DFT results

anti-rutile dititanium nitride, +1.5% uniaxial strain parallel to [110] | GFN1-xTB (tight binding) (remark: without LO-TO splitting) | highest phonon wavenumber at q = 0 (without LO–TO splitting) 370 cm^-1
tetragonal Zr3Te2 [No. 139], -1.5% biaxial strain parallel to (001) | r2SCAN+D3(BJ) | calculated electronic band gap 0.00 eV
orthorhombic HfNaCsSe3 [No. 63] | r2SCAN+rVV10 | EFG tensor eigenvalue V_zz for Cs 8.46 ×10²¹ V/m² | EFG asymmetry (Cs) 0.26 | magnitude of e²qQ/h at the Cs site 0.702 MHz | highest-frequency Cs NQR line 0.149 MHz | EFG tensor eigenvalue V_zz for Na 0.20 ×10²¹ V/m² | EFG asymmetry (Na) 0.63
beta-mercury(II) sulfide, S-site Cl, substitution level 1/16 | SevenNet-0 (machine-learned potential) | substitutional energy -1.04 eV
monoclinic nickel(II) tetrachloroaluminate [No. 15], absolute temperature 300 K | r2SCAN+U+rVV10 | 100 × F_cubic/F_harmonic at classical thermal displacements 19 | four-phonon share of heat-carrying phonon scattering in per cent 16 | percentage contribution of tunneling to thermal conductivity 18
Zn2CuGaSe4 [Pmm2] | MACE-MPA-0 (machine-learned potential) | average volume per atom 23.4 Å3/atom
L12 Ru3Nb, -2.4% biaxial strain parallel to (111) | DFT (r2SCAN) | frequency of the lowest Γ-point optical mode (negative values denote imaginary frequencies) 139.1 cm^-1
orthorhombic CrYSi2 [No. 63] | r2SCAN+SOC | MAE density 0.095 MJ/m³ | magnetocrystalline anisotropy (MCA) 0.042 meV per magnetic atom
tetragonal GaIn4Mg3Ba2 [No. 115] | DFT (r2SCAN) | magnitude of e²qQ/h at the Ga site 8.15 MHz | highest-frequency Ga NQR line 4.08 MHz
orthorhombic RuNbP [No. 62] | HSE06+SOC | intrinsic c-axis conductivity normalised by the relaxation time τ at 300 K 53 ×10¹⁸ per Ω m s | intrinsic c-axis conductivity normalised by the relaxation time τ at 600 K 54 ×10¹⁸ per Ω m s | intrinsic c-axis conductivity normalised by the relaxation time τ at 900 K 57 ×10¹⁸ per Ω m s
VS4Br [C2/c] | hybrid DFT (HSE06) | calculated direct band gap 0.50 eV
RbCl(110)/SiC(110) [F-43m] heterojunction | r2SCAN+rVV10 with HSE06 band edges | ΔE_v (film relative to the substrate) -3.17 eV | ΔE_c (film relative to the substrate) 0.89 eV
K2NbO2F3 [Pnma] | DFT (r2SCAN) | K 3p electron count per atom (filled states) 6.0 | DOS-weighted average of E − E_VBM over occupied K 3p states -10.70 eV | Nb 4d electron count per atom (filled states) 2.5 | DOS-weighted average of E − E_VBM over occupied Nb 4d states -3.10 eV | O 2p electron count per atom (filled states) 4.8 | DOS-weighted average of E − E_VBM over occupied O 2p states -1.40 eV
tetragonal Ba4RbSb3O [No. 140], absolute temperature 300 K | r2SCAN+rVV10 | median free path ℓ of the phonons that carry heat 18 nm | thermal-conductivity-weighted median phonon group velocity 1.6 km s⁻¹ | median phonon lifetime (heat-carrying modes) 11 ps
BaAg2F8 [I422] | DFT (r2SCAN) (remark: without LO-TO splitting) | highest phonon wavenumber at q = 0 (without LO–TO splitting) 586 cm^-1
hexagonal Sr3SbN [No. 194], holes | HSE06+SOC | maximum S²σ/τ at 600 K for abs(S) ≥ 100 μV/K 6.8 ×10¹⁰ W/(m K² s)